Task: estimate the r²SCAN result for Cs3MnH6 (Fm-3m).
Answer: Fermi-level density of states 0.22 per eV per atom

Task: estimate the r2SCAN+rVV10 result for CsRaTaS4 (P21/m).
Answer: ΔE_hull 1 meV per atom, cohesive energy per atom 5.01 eV per atom, mass density 4.86 g/cm^3 and SOC-corrected formation energy -1.706 eV per atom

Task: estimate the r²SCAN result for Rh5CuIn6 (P2/m).
Answer: abs. cross section per particle volume (small sphere in water, 400–700 nm) 21 μm²/μm³ and abs. cross section per particle volume (small sphere in water, 700–1350 nm) 7.3 μm²/μm³

Task: estimate the r²SCAN result for Cs4KZn3F12 (Im-3m).
Answer: reflectance at 450 nm 10 %, reflectance at 550 nm 5 %, reflectance at 633 nm 5 % and reflectance at 650 nm 5 %

Task: estimate the HSE06 result for the F_{i}-As_{N} associate in hexagonal GaN (remark: the host may rearrange around As_N–F_i(+1); As_N–F_i can rearrange into a lower defect; the host may rearrange around As_N–F_i(+3)).
Answer: (+3/+1) thermodynamic transition level above the valence band edge 0.77 eV and (+3/+1) thermodynamic transition level below the conduction band edge 2.43 eV

Task: estimate the r²SCAN result for Zr–W–Al amorphous alloy (54 at.% Zr, 28 at.% W and 18 at.% Al) (remark: a learned potential made the glass).
Answer: ρ 8.83 g/cm^3

Q: What does r²SCAN give for Hf2Zn (I4/mmm)?
A: The real permittivity ε′ at 633 nm is 9.3 and the imaginary part of the dielectric function at 633 nm is 21.

Task: estimate the r²SCAN result for La12ZrCo7 (R-3).
Answer: shortest Zr–Co distance 2.56 Å and shortest La–Co distance 2.65 Å